* KBSe2 (C2/c): r2SCAN+rVV10 volume of the unit cell 393.8 Å³, number of atoms in the cell 16
* Zr3FeCu (C2/m): EAM (force field) (remark: doubtful: it relaxed to a cell whose proportions differ from the given one's by over 8%) volume of the unit cell 353.7 Å³, number of atoms in the cell 20
* Na15Mg4Al7Sn4O30 (C2): r2SCAN volume of the unit cell 1248 Å³, number of atoms in the cell 120
* Pb4Zn4Se7Te (P3m1): PBEsol volume of the unit cell 468.9 Å³, number of formula units Z 1
* Zr3O5 (C2/c): MACE-MPA-0 (machine-learned potential) volume of the unit cell 428.8 Å³, number of formula units Z 4
* K2TiS3 (C2/c): r2SCAN+rVV10 volume of the unit cell 622.8 Å³, number of formula units Z 4, volume per atom 25.95 Å³
* BiFeO3 (R-3): r2SCAN+U+rVV10 volume of the unit cell (hexagonal axes, Z = 6) 438.9 Å³
* W4ZrTiMo2S16 (Amm2): rev-vdW-DF2 volume of the unit cell 889.0 Å³, number of atoms in the cell 48
* V5Mn2Sn (I4/mmm): r2SCAN volume of the unit cell 240.3 Å³, number of formula units Z 2
* fluorite NpO2: r2SCAN volume of the unit cell 160.1 Å³, number of atoms in the cell 12, volume per atom 13.34 Å³
* Ca3Ni2Pd6Pt (R-3m): r2SCAN volume of the unit cell (hexagonal axes) 632.2 Å³, number of formula units Z 3
* CrVO4-type GaPO4: MS1 volume of the unit cell 252.7 Å³, number of formula units Z 4
* TaCI (C2/m): r2SCAN+rVV10 volume of the unit cell 233.5 Å³, number of atoms in the cell 12
* ScGeSbO6 (P4_2nm): r2SCAN volume of the unit cell (Z = 2) 196.4 Å³
* Zr2V3C2N3 (I4mm): PBE volume of the unit cell (Z = 2) 210.2 Å³, volume per atom 10.51 Å³
* Ba2PdHg (Amm2): PBE volume of the unit cell (8 atoms) 284.4 Å³
* AuSnIn2 (Pm): LDA volume of the unit cell 94.50 Å³, number of formula units Z 1
* alpha-cristobalite GeO2 (P41212): LAK (remark: doubtful: the cell may not be fully relaxed) volume of the unit cell 177.8 Å³, number of atoms in the cell 12
* Fe3ZnC (R-3m): r2SCAN volume of the unit cell (hexagonal axes) 169.9 Å³, number of atoms in the cell 15
* RbPaS3 (I4/mcm): r2SCAN volume of the unit cell (20 atoms) 578.2 Å³, volume per atom 28.91 Å³
* Ta2SSe3 (Pm): PBE+D3(BJ) volume of the unit cell 123.9 Å³, number of formula units Z 1, volume per atom 20.64 Å³
* Pt4Co2Ge3 (Amm2): PBE volume of the unit cell 262.8 Å³, number of formula units Z 2, volume per atom 14.60 Å³
* WReC2 (P-6m2): r2SCAN volume of the unit cell 40.72 Å³, number of formula units Z 1
* elpasolite Rb2NaInF6: r2SCAN volume of the unit cell 649.2 Å³, number of atoms in the cell 40, volume per atom 16.23 Å³
* Cu2MnSnS4 (I-4): RPBE volume of the unit cell (16 atoms) 350.2 Å³
* WCrSi4 (C2/m): r2SCAN volume of the unit cell (12 atoms) 151.0 Å³, volume per atom 12.58 Å³
* Sr2ZnO3 (P-3m1): rigid-ion Morse (force field) volume of the unit cell (6 atoms) 84.52 Å³
* ZrSiO4 (Cmmm): CHGNet 0.3.0 (machine-learned potential) volume of the unit cell (Z = 2) 126.5 Å³
* Ba2Mg2P2O (I4/mmm): r2SCAN volume of the unit cell (14 atoms) 313.2 Å³
* hexagonal YAlO3 (P63/mmc): r2SCAN volume of the unit cell 117.5 Å³, number of formula units Z 2, volume per atom 11.75 Å³
* TlBiO2 (C2/c): r2SCAN volume of the unit cell (Z = 4) 350.9 Å³, volume per atom 21.93 Å³
* TlYS2 (R-3m): SevenNet-l3i5 (machine-learned potential) volume of the unit cell (hexagonal axes) 320.2 Å³, number of atoms in the cell 12